DFT-PBE run on 3R-CuAlO2 finished: cell volume (hexagonal axes) = 123.1 Å³, number of atoms in the cell = 12, volume per atom = 10.26 Å³
revPBE run on L12 Pd3Au finished: cell volume = 65.29 Å³, number of formula units Z = 1
r2SCAN+U run on CrF2 [P21/c] finished: cell volume (12 atoms) = 178.1 Å³, volume per atom = 14.84 Å³
r2SCAN+U run on FrCrV2O7 [P2/c] finished: cell volume = 301.6 Å³, number of formula units Z = 2
DFT-PBEsol run on NbMo4Pt2Rh [P-4m2] finished: cell volume = 122.5 Å³, number of formula units Z = 1
DFT-PBEsol run on Ti5Ga2 [Imma] finished: cell volume = 440.4 Å³, number of formula units Z = 4, volume per atom = 15.73 Å³
AM05 run on geikielite (MgTiO3) [R-3] finished: cell volume (hexagonal axes) = 310.6 Å³, number of atoms in the cell = 30
vdW-DF2 run on Mg5ZnO6 [P4/mmm] finished: cell volume = 122.1 Å³, number of atoms in the cell = 12, volume per atom = 10.18 Å³
DFT-PBEsol run on InSH [P-6m2] finished: cell volume = 42.90 Å³, number of formula units Z = 1, volume per atom = 14.30 Å³
DFT-PBEsol run on InBi [P42/mnm] finished: cell volume = 320.5 Å³, number of formula units Z = 4
DFT-PBEsol run on Ti3Co2Cu3 [P-62m] finished: cell volume (8 atoms) = 103.9 Å³
DFT-PBE run on MoW2Se9 [Cmmm] finished: cell volume = 787.5 Å³, number of atoms in the cell = 24